Calculated properties

Bi2Ti3Sb2O12 (space group R3) by G0W0 with spin-orbit coupling → theoretical band gap 3.76 eV
3C-GaP, at p = 0.5 GPa by PBE → theoretical band gap 1.58 eV; vs observed: GaP (F-43m): band gap = 2.2 eV (p-type)